First-principles data

La4O4SeS in P-3m1
functional: DFT (r2SCAN)
volume of the conventional unit cell: 203.3 Å³
number of formula units Z: 1